Calculated properties

We ran DFT-r2SCAN on monoclinic NdEr3S6 (space group P2_1/m) (at 600 K) and found that its lattice thermal conductivity (a) is 1.3 W/(m K), its lattice thermal conductivity (b) is 2.2 W/(m K) and its lattice thermal conductivity (c) is 1.8 W/(m K). We ran DFT-r2SCAN on CuZn2MnSe4 (space group I-42m) (at 300 K) (remark: metallic, and in good metals electrons carry most of the heat; the lattice part leaves out scattering by electrons, so may be too high) and found that its lattice thermal conductivity (a) is 9.1 W/(m K), its lattice thermal conductivity (b) is 9.1 W/(m K) and its lattice thermal conductivity (c) is 10 W/(m K). We ran DFT-r2SCAN on α-yttrium fluorosulfide (at 600 K) and found that its lattice thermal conductivity is 2.7 W/(m K), its isotopically pure lattice thermal conductivity is 2.7 W/(m K), its lattice thermal conductivity in 100 nm grains is 2.4 W/(m K), its lattice thermal diffusivity is 1.1 mm²/s, its isochoric heat capacity is 2.48 MJ/(m³ K) and its heat capacity weighted anharmonic linewidth percent of frequency is 4.6. When tetragonal NiPd3S4 (space group P4_2/m) (at 600 K) is calculated with DFT-r2SCAN, the lattice thermal conductivity is 9.6 W/(m K), the isotopically pure lattice thermal conductivity is 9.9 W/(m K), the lattice thermal conductivity in 100 nm grains is 5.6 W/(m K), the lattice thermal diffusivity is 4.0 mm²/s, the isochoric heat capacity is 2.39 MJ/(m³ K) and the heat capacity weighted anharmonic linewidth percent of frequency is 0.95. We ran r²SCAN+rVV10 on defect chalcopyrite HgAl2Te4 (at 600 K) and found that its lattice thermal conductivity is 0.88 W/(m K), its isotopically pure lattice thermal conductivity is 0.89 W/(m K), its lattice thermal conductivity in 100 nm grains is 0.60 W/(m K), its lattice thermal diffusivity is 0.70 mm²/s, its isochoric heat capacity is 1.27 MJ/(m³ K) and its heat capacity weighted anharmonic linewidth percent of frequency is 3.3. When rhombohedral AuScS2 (space group R-3m) (at 300 K) is calculated with DFT-r2SCAN, the lattice thermal conductivity is 7.6 W/(m K), the isotopically pure lattice thermal conductivity is 7.6 W/(m K), the lattice thermal conductivity in 100 nm grains is 5.0 W/(m K), the lattice thermal diffusivity is 4.6 mm²/s, the isochoric heat capacity is 1.65 MJ/(m³ K) and the heat capacity weighted anharmonic linewidth percent of frequency is 1.8. When orthorhombic BaCaZnP2 (space group Cmc2_1) (at 600 K) is calculated with r²SCAN+rVV10, the lattice thermal conductivity (a) is 1.9 W/(m K), the lattice thermal conductivity (b) is 1.1 W/(m K) and the lattice thermal conductivity (c) is 1.3 W/(m K). We ran r²SCAN+rVV10 on monoclinic MnAsS4 (space group C2/m) (at 300 K) (remark: metallic, and in good metals electrons carry most of the heat; the lattice part leaves out scattering by electrons, so may be too high) and found that its lattice thermal conductivity (a) is 2.6 W/(m K), its lattice thermal conductivity (b) is 22 W/(m K) and its lattice thermal conductivity (c) is 22 W/(m K). We ran r²SCAN+U on trigonal Cu2ScCrO4 (space group P-3m1) (at 300 K) and found that its lattice thermal conductivity is 33 W/(m K), its isotopically pure lattice thermal conductivity is 34 W/(m K), its lattice thermal conductivity in 100 nm grains is 16 W/(m K), its lattice thermal diffusivity is 12 mm²/s, its isochoric heat capacity is 2.68 MJ/(m³ K) and its heat capacity weighted anharmonic linewidth percent of frequency is 1.3. We ran DFT-r2SCAN on cubic Ba2AlRuO6 (space group Fm-3m) (at 600 K) and found that its lattice thermal conductivity is 4.2 W/(m K), its isotopically pure lattice thermal conductivity is 4.2 W/(m K), its lattice thermal conductivity in 100 nm grains is 3.2 W/(m K), its lattice thermal diffusivity is 1.3 mm²/s, its isochoric heat capacity is 3.17 MJ/(m³ K) and its heat capacity weighted anharmonic linewidth percent of frequency is 5.4. We ran r²SCAN+rVV10 on hexagonal SrAs (space group P-62m) (at 600 K) and found that its lattice thermal conductivity (a) is 2.2 W/(m K), its lattice thermal conductivity (b) is 2.2 W/(m K) and its lattice thermal conductivity (c) is 2.2 W/(m K). We ran DFT-r2SCAN on Nb2Se (space group C2/m) (at 600 K) (remark: metallic, and in good metals electrons carry most of the heat; by r2SCAN, their part is 6.7 W/(m K) at 300 K; the lattice part leaves out scattering by electrons, so may be too high) and found that its lattice thermal conductivity (a) is 2.5 W/(m K), its lattice thermal conductivity (b) is 5.4 W/(m K) and its lattice thermal conductivity (c) is 2.5 W/(m K). When tetragonal EuBi2O4I (space group P4/mmm) (at 600 K) is calculated with DFT-r2SCAN, the lattice thermal conductivity is 3.0 W/(m K), the isotopically pure lattice thermal conductivity is 3.0 W/(m K), the lattice thermal conductivity in 100 nm grains is 2.6 W/(m K), the lattice thermal diffusivity is 1.4 mm²/s, the isochoric heat capacity is 2.11 MJ/(m³ K) and the heat capacity weighted anharmonic linewidth percent of frequency is 5.8. We ran DFT-r2SCAN on GeIrTe (space group P21/c) (at 300 K) and found that its lattice thermal conductivity is 19 W/(m K), its isotopically pure lattice thermal conductivity is 20 W/(m K), its lattice thermal conductivity in 100 nm grains is 9.3 W/(m K), its lattice thermal diffusivity is 9.7 mm²/s, its isochoric heat capacity is 1.93 MJ/(m³ K) and its heat capacity weighted anharmonic linewidth percent of frequency is 0.29. We ran DFT-r2SCAN on triclinic CuAl3Se5 (space group P1) (at 300 K) and found that its lattice thermal conductivity (a) is 5.4 W/(m K), its lattice thermal conductivity (b) is 5.9 W/(m K) and its lattice thermal conductivity (c) is 5.1 W/(m K). When monoclinic Na2VOF4 (space group C2/c) (at 300 K) is calculated with r²SCAN+U, the lattice thermal conductivity (a) is 1.4 W/(m K), the lattice thermal conductivity (b) is 1.0 W/(m K) and the lattice thermal conductivity (c) is 1.4 W/(m K). When monoclinic Ca2MgTeO6 (space group P2_1/c) (at 300 K) is calculated with DFT-r2SCAN, the lattice thermal conductivity (a) is 6.2 W/(m K), the lattice thermal conductivity (b) is 5.8 W/(m K) and the lattice thermal conductivity (c) is 6.5 W/(m K). When Cu2GaAlTe4 (space group I-4) (at 300 K) is calculated with r²SCAN+rVV10, the lattice thermal conductivity (a) is 12 W/(m K), the lattice thermal conductivity (b) is 12 W/(m K) and the lattice thermal conductivity (c) is 12 W/(m K). We ran r²SCAN+rVV10 on 1T-PtS2 (space group P-3m1) (at 600 K) and found that its lattice thermal conductivity is 39 W/(m K), its isotopically pure lattice thermal conductivity is 39 W/(m K), its lattice thermal conductivity in 100 nm grains is 20 W/(m K), its lattice thermal diffusivity is 18 mm²/s, its isochoric heat capacity is 2.14 MJ/(m³ K) and its heat capacity weighted anharmonic linewidth percent of frequency is 0.69. When trigonal InCrTeO6 (space group P-31c) (at 300 K) is calculated with r²SCAN+U, the lattice thermal conductivity (a) is 19 W/(m K), the lattice thermal conductivity (b) is 19 W/(m K) and the lattice thermal conductivity (c) is 15 W/(m K). When tetragonal ordered AgIn0.5Ga0.5Te2 (space group I-4) (at 300 K) is calculated with r²SCAN+rVV10, the lattice thermal conductivity (a) is 1.5 W/(m K), the lattice thermal conductivity (b) is 1.5 W/(m K) and the lattice thermal conductivity (c) is 1.4 W/(m K). We ran r²SCAN+U on triclinic CaMnP2O7 (calcium manganese pyrophosphate) (space group P-1) (at 300 K) and found that its lattice thermal conductivity is 2.3 W/(m K), its isotopically pure lattice thermal conductivity is 2.4 W/(m K), its lattice thermal conductivity in 100 nm grains is 2.1 W/(m K), its lattice thermal diffusivity is 1.0 mm²/s, its isochoric heat capacity is 2.33 MJ/(m³ K) and its heat capacity weighted anharmonic linewidth percent of frequency is 2.9. We ran r²SCAN+U on monoclinic CrP3O9 (chromium metaphosphate) (space group P2_1/c) (at 300 K) and found that its lattice thermal conductivity (a) is 1.8 W/(m K), its lattice thermal conductivity (b) is 2.0 W/(m K) and its lattice thermal conductivity (c) is 2.2 W/(m K). When NaNd(SO4)2 (space group P-1) (at 300 K) is calculated with DFT-r2SCAN, the lattice thermal conductivity is 1.6 W/(m K), the isotopically pure lattice thermal conductivity is 1.6 W/(m K), the lattice thermal conductivity in 100 nm grains is 1.3 W/(m K), the lattice thermal diffusivity is 0.72 mm²/s and the isochoric heat capacity is 2.16 MJ/(m³ K). When TaTe4 (space group P4/ncc) (at 300 K) is calculated with r²SCAN+rVV10 (remark: metallic, and in good metals electrons carry most of the heat; the lattice part leaves out scattering by electrons, so may be too high), the lattice thermal conductivity is 3.7 W/(m K), the isotopically pure lattice thermal conductivity is 3.7 W/(m K), the lattice thermal conductivity in 100 nm grains is 2.1 W/(m K), the lattice thermal diffusivity is 2.7 mm²/s, the isochoric heat capacity is 1.36 MJ/(m³ K) and the heat capacity weighted anharmonic linewidth percent of frequency is 0.92. We ran r²SCAN+rVV10 on orthorhombic BaLaAgSe2S (space group Cmcm) (at 600 K) and found that its lattice thermal conductivity (a) is 1.3 W/(m K), its lattice thermal conductivity (b) is 0.70 W/(m K) and its lattice thermal conductivity (c) is 0.96 W/(m K). When Mg2MnTaO6 (space group P1) (at 600 K) is calculated with r²SCAN+U, the lattice thermal conductivity is 3.6 W/(m K), the isotopically pure lattice thermal conductivity is 3.6 W/(m K), the lattice thermal conductivity in 100 nm grains is 2.8 W/(m K), the lattice thermal diffusivity is 1.0 mm²/s, the isochoric heat capacity is 3.60 MJ/(m³ K) and the heat capacity weighted anharmonic linewidth percent of frequency is 4.1. When rhombohedral Rb2Sn(IO3)6 (space group R-3) (at 300 K) is calculated with DFT-r2SCAN, the lattice thermal conductivity is 1.3 W/(m K), the isotopically pure lattice thermal conductivity is 1.3 W/(m K), the lattice thermal conductivity in 100 nm grains is 1.1 W/(m K), the lattice thermal diffusivity is 0.64 mm²/s, the isochoric heat capacity is 1.98 MJ/(m³ K) and the heat capacity weighted anharmonic linewidth percent of frequency is 2.9. We ran DFT-r2SCAN on tetragonal Gd2O2Te (gadolinium oxytelluride) (space group I4/mmm) (at 600 K) and found that its lattice thermal conductivity is 2.5 W/(m K), its isotopically pure lattice thermal conductivity is 2.5 W/(m K), its lattice thermal conductivity in 100 nm grains is 2.2 W/(m K), its lattice thermal diffusivity is 1.2 mm²/s, its isochoric heat capacity is 2.01 MJ/(m³ K) and its heat capacity weighted anharmonic linewidth percent of frequency is 4.7. We ran r²SCAN+U on tetragonal MnGaTaO6 (space group P4_2nm) (at 300 K) and found that its lattice thermal conductivity (a) is 10 W/(m K), its lattice thermal conductivity (b) is 10 W/(m K) and its lattice thermal conductivity (c) is 10 W/(m K). We ran DFT-r2SCAN on ZnTiTeO6 (space group P-31c) (at 600 K) and found that its lattice thermal conductivity is 1.9 W/(m K), its isotopically pure lattice thermal conductivity is 1.9 W/(m K), its lattice thermal conductivity in 100 nm grains is 1.7 W/(m K), its lattice thermal diffusivity is 0.54 mm²/s, its isochoric heat capacity is 3.41 MJ/(m³ K) and its heat capacity weighted anharmonic linewidth percent of frequency is 6.6. When hexagonal Ga2(HPO3)3 (gallium phosphite) (space group P6_3/m) (at 300 K) is calculated with DFT-r2SCAN, the lattice thermal conductivity (a) is 1.6 W/(m K), the lattice thermal conductivity (b) is 1.6 W/(m K) and the lattice thermal conductivity (c) is 6.0 W/(m K).